DFT results

Compound	Symmetry	System	Functional	Directional harmonic mean hole mass ⟨1/mh*⟩⁻¹ [m_0]	E(ε) − E(0) [meV per atom]	Mean biaxial stress (tension positive) [GPa]
orthorhombic ordered In₀.₅Al₀.₅P₀.₅As₀.₅	Pmm2, no. 25	biaxially strained by -1.5% in the (001) plane	RPBE	0.172	3.469	-1.472